Computed values

PbV2O6 in C2/m by GGA-PBEsol => cell volume 529.2 Å³, number of atoms in the cell 36, volume per atom 14.70 Å³
Pd4 Rh1 Sc5 in P4/mmm, no. 123 by GGA-PBEsol => cell volume (Z = 1) 171.3 Å³
Ag2CdO4 in I41/a by r²SCAN => cell volume (28 atoms) 346.4 Å³, volume per atom 12.37 Å³
HgZnTe2 in P-4m2 by PET-OMat-S (machine-learned potential) => cell volume 132.2 Å³, number of formula units Z 1, volume per atom 33.06 Å³
Bi1 K1 O6 Ti2 in Pmm2, no. 25 by r²SCAN => cell volume (Z = 1) 130.8 Å³
B2 Ca1 Te4 in I4/m, no. 87 by HSE => cell volume (Z = 2) 397.5 Å³, volume per atom 28.39 Å³
Ti3Pt3GeSi2 in Imm2 by BEEF-vdW => cell volume (Z = 2) 314.4 Å³
Mo1 Ru1 in P-6m2, no. 187 by GGA-PBEsol => cell volume 28.62 Å³, number of atoms in the cell 2
antifluorite Rb₂Se in Fm-3m, no. 225 by r²SCAN => cell volume 519.5 Å³, number of formula units Z 4, volume per atom 43.29 Å³
Li2 Pb2 Se2 Te1 in R-3m, no. 166 by r2SCAN+rVV10 => cell volume (hexagonal axes, Z = 3) 547.3 Å³, volume per atom 26.06 Å³
ordered CdS₀.₈Se₀.₂ in I-4m2, no. 119 by RPBE => cell volume 563.8 Å³, number of atoms in the cell 20, volume per atom 28.19 Å³
Ag1 Au2 Cl1 Se3 Te1 in Cm, no. 8 by GGA-PBEsol => cell volume (Z = 2) 407.2 Å³, volume per atom 25.45 Å³
Fe4 Ta1 Y1 in F-43m, no. 216 by r²SCAN => cell volume 359.5 Å³, number of formula units Z 4
Ag2 Cu1 Se1 in C2/m, no. 12 by r²SCAN => cell volume 289.6 Å³, number of atoms in the cell 16
Ba1 Hf1 Nb1 O6 Sr1 in Pmmm, no. 47 by GGA-PBE => cell volume 141.4 Å³, number of atoms in the cell 10, volume per atom 14.14 Å³
Ge1 Ni1 Ti1 in Pnma, no. 62 by r²SCAN => cell volume 164.5 Å³, number of atoms in the cell 12
cubic Rb₂SnBr₆ by PET-MAD-S 1.6 (machine-learned potential) => cell volume (Z = 4) 1233 Å³, volume per atom 34.24 Å³
Ba1 Cu1 Sn1 in P-6m2, no. 187 by GGA-PBEsol => cell volume 86.79 Å³, number of formula units Z 1
Ge3 Ni2 Pd1 Pt1 Si1 in Pm, no. 6 by r²SCAN => cell volume (Z = 1) 116.0 Å³
Nb2Co2In in P4/mbm by SevenNet-0 (machine-learned potential) => cell volume 154.9 Å³, number of atoms in the cell 10, volume per atom 15.49 Å³
Cd3Zn5O8 in Pm by AM05 => cell volume (16 atoms) 212.0 Å³
C5 Nb1 Zr4 in I4/mmm, no. 139 by r²SCAN => cell volume 253.4 Å³, number of atoms in the cell 20
Ruddlesden-Popper Sr2TiO4 in I4/mmm by optB86b-vdW => cell volume (Z = 2) 190.1 Å³
sulvanite-type Cu₃NbTe₄ by r2SCAN+rVV10 => cell volume 205.8 Å³, number of formula units Z 1